Calculated properties

With r2SCAN+rVV10, we obtain for Te2Se [R3m] a single-crystal elastic constant C11 of 68.7 GPa, a single-crystal elastic constant C12 of 22.1 GPa, a single-crystal elastic constant C13 of 14.2 GPa, a single-crystal elastic constant C33 of 32.9 GPa, a single-crystal elastic constant C44 of 7.0 GPa and a single-crystal elastic constant C14 of -1.5 GPa.
Calculations on iron indium aluminum fluoride (FeInAlF6) [C2] with r2SCAN+U yield a single-crystal elastic constant C11 of 80.6 GPa, a single-crystal elastic constant C12 of 51.8 GPa, a single-crystal elastic constant C13 of 24.9 GPa, a single-crystal elastic constant C22 of 87.1 GPa, a single-crystal elastic constant C23 of 26.1 GPa and a single-crystal elastic constant C33 of 43.1 GPa.
Calculations on BaAg2GeSe2S2 [C2] with r2SCAN+rVV10 and r2SCAN yield a single-crystal elastic constant C44 of 20.9 GPa, a single-crystal elastic constant C55 of 12.7 GPa, a single-crystal elastic constant C66 of 21.2 GPa, a single-crystal elastic constant C15 of 1.6 GPa, a single-crystal elastic constant C25 of -5.8 GPa and a single-crystal elastic constant C35 of -2.4 GPa.
With r2SCAN+rVV10 and r2SCAN, we obtain for Ag2In2Te3S [C2] a single-crystal elastic constant C44 of 18.3 GPa, a single-crystal elastic constant C55 of 12.1 GPa, a single-crystal elastic constant C66 of 21.4 GPa, a single-crystal elastic constant C15 of -6.2 GPa, a single-crystal elastic constant C25 of 1.1 GPa and a single-crystal elastic constant C35 of 4.5 GPa.